Calculated properties

| Crystal | Space group | Theory | Result |
|---|---|---|---|
| Nb₃Se₂Ta | P4mm | vdW-DF3-opt2 | volume of the conventional unit cell 112.6 Å³; number of formula units Z 1; volume per atom 18.76 Å³ |
| BrI₂Sc | C2/m | r²SCAN+D3(BJ) | unit-cell volume 562.7 Å³; number of atoms in the cell 16; volume per atom 35.17 Å³ |
| PbSiSn₃ | R3m | HSEsol | conventional cell volume (hexagonal axes) 958.5 Å³; number of atoms in the cell 30; volume per atom 31.95 Å³ |
| Be₃CdS₄ | P4̄3m | SCAN0 | cell volume V 133.9 Å³; number of atoms in the cell 8; volume per atom 16.73 Å³ |